Task: estimate the rVV10 result for WReSe₂Te₂ [P3m1, trigonal].
Answer: minimum optical phonon frequency ω_min at the Γ point (imaginary modes negative) 21.02 1/cm

Task: estimate the r²SCAN result for the (010) surface of Ti2VSi3 [Amm2] (3.7 Å film) (remark: doubtful).
Answer: net magnetization 0.03 μ_B/atom

Q: What does r2SCAN+rVV10 give for the (11-20) surface of MgZnTeSe [R3m] (ending in MgZnTeSe over MgZnTeSe)?
A: The outward displacement of the outermost Te atoms relative to the slab centre is 0.27 Å, the outward displacement of the outermost Zn atoms relative to the slab centre is -0.48 Å, the outward displacement of the outermost Se atoms relative to the slab centre is 0.06 Å and the outward displacement of the outermost Mg atoms relative to the slab centre is -0.52 Å.

Task: estimate the r²SCAN result for Al₈NbZr₃ [R3m, rhombohedral].
Answer: Re(ε) at 633 nm 3.8 and optical dielectric constant (imaginary part, 633 nm) 27